Computed values

With r2SCAN meta-GGA, we obtain for Rh5Al2Si (Pbam, #55) an E_above_hull of 0.0 meV per atom, an energy of cohesion of 5.76 eV/atom, an electronic DOS g(EF) of 0.37 per eV per atom, an unrenormalised electronic heat capacity coefficient of 7.04 mJ/(mol K²) and a D_calc of 9.34 g/cm^3.
Calculations on Mg3AuIn (Pm-3m, #221) with r2SCAN meta-GGA yield an E_above_hull of 39 meV per atom, an energy of cohesion of 2.51 eV/atom, an electronic DOS g(EF) of 0.28 per eV per atom, an unrenormalised electronic heat capacity coefficient of 3.25 mJ/(mol K²), a D_calc of 6.23 g/cm^3 and a ΔEf with SOC of -0.335 eV/atom.
Calculations on SrAgSi (I-4m2, #119) with r2SCAN meta-GGA yield an E_above_hull of 88 meV per atom, an energy of cohesion of 3.47 eV/atom, an electronic DOS g(EF) of 0.74 per eV per atom, an unrenormalised electronic heat capacity coefficient of 5.22 mJ/(mol K²) and a D_calc of 4.92 g/cm^3.
With r2SCAN meta-GGA, we obtain for Ti4NbN5 (C2/m, #12) an E_above_hull of 42 meV per atom, an energy of cohesion of 6.69 eV/atom, an electronic DOS g(EF) of 0.41 per eV per atom, an unrenormalised electronic heat capacity coefficient of 9.7 mJ/(mol K²) and a D_calc of 6.04 g/cm^3.
With r2SCAN meta-GGA, we obtain for Ti2Ni3Si (P63/mmc) an E_above_hull of 19 meV per atom, an energy of cohesion of 5.30 eV/atom, an electronic DOS g(EF) of 0.86 per eV per atom, an unrenormalised electronic heat capacity coefficient of 12.18 mJ/(mol K²) and a D_calc of 6.71 g/cm^3.
Calculations on Ba6O3NF2 (C2/m, #12) with r2SCAN meta-GGA yield an E_above_hull of 51 meV per atom, an energy of cohesion of 4.80 eV/atom, an electronic DOS g(EF) of 0.20 per eV per atom, an unrenormalised electronic heat capacity coefficient of 5.5 mJ/(mol K²) and a D_calc of 5.88 g/cm^3.
Calculations on EuNiO3 (Pnma) with r²SCAN+U yield an E_above_hull of 0.0 meV per atom, an electronic DOS g(EF) of 0.18 per eV per atom, an unrenormalised electronic heat capacity coefficient of 2.10 mJ/(mol K²) and a D_calc of 7.91 g/cm^3.
With r2SCAN meta-GGA, we obtain for MoN (Pnma) an E_above_hull of 30 meV per atom, an energy of cohesion of 5.72 eV/atom, an electronic DOS g(EF) of 0.36 per eV per atom, an unrenormalised electronic heat capacity coefficient of 1.68 mJ/(mol K²) and a D_calc of 9.08 g/cm^3. Experimentally, MoN (hexagonal) has a density of 9.18 g/cm³ (theoretical (full) density).